## BeLiN in No. 14
N12 results
volume of the conventional unit cell: 98.91 Å³
number of atoms in the cell: 12

## Mg2Y in No. 139
SCAN+rVV10 results
cell volume V (6 atoms): 154.1 Å³

## AuInZr in No. 216
SCAN results
volume of the conventional unit cell: 265.1 Å³
number of formula units Z: 4

## CdInPS in No. 156
HSE06 results
cell volume V (4 atoms): 94.64 Å³
volume per atom: 23.66 Å³

## GeO3Pb in No. 155
PBE+D3 results
cell volume V (hexagonal axes): 408.0 Å³
number of formula units Z: 6

## LuOBr in R-3m
rVV10 results
unit-cell volume (hexagonal axes, 18 atoms): 364.3 Å³
volume per atom: 20.24 Å³

## B2CoHf in No. 119
PBEsol results
unit cell volume: 163.5 Å³
number of formula units Z: 4

## KAgZnO2 in C2/m
PBEsol results
cell volume V: 319.2 Å³
number of atoms in the cell: 20
volume per atom: 15.96 Å³